First-principles data

Within DFT (r2SCAN), CsNiPu2S4 (space group Cmcm) is found to have a maximum ρλ over the transport axes of 238 ×10⁻¹⁶ Ω m² and a spin polarisation of the current of 100 %. Within r2SCAN+U, CaVSb2O8 (space group Cmmm) is found to have a principal component of the electric field gradient at the calcium site of 2.80 ×10²¹ V/m², a Ca quadrupolar asymmetry parameter ηQ of 0.49, a magnitude of e²qQ/h at the Ca site of 2.76 MHz, a frequency of the uppermost Ca NQR line of 0.577 MHz, a principal component of the electric field gradient at the vanadium site of -8.50 ×10²¹ V/m² and a V quadrupolar asymmetry parameter ηQ of 0.07.